First-principles data

- galena (PbS) in Fm-3m: DFT-PBEsol unit cell volume (8 atoms) 205.2 Å³
- YThPt2Ge4 in Immm: DFT-r2SCAN unit cell volume 628.8 Å³, number of atoms in the cell 32
- BiHf6HgPb in P-6, hexagonal: r2SCAN+rVV10 volume of the unit cell 200.0 Å³, number of formula units Z 1
- BaAuZn2 in R-3m: r2SCAN+SOC unit cell volume (hexagonal axes, Z = 3) 298.9 Å³, volume per atom 24.91 Å³